revPBE+D3 gives Fe2As [P4/nmm] a μ_spin(Fe) of 1.96 μB. When Fe2As (P4/nmm) is measured, the ordered moment is 2.05 μB (for Fe, 290 K, Fe II site).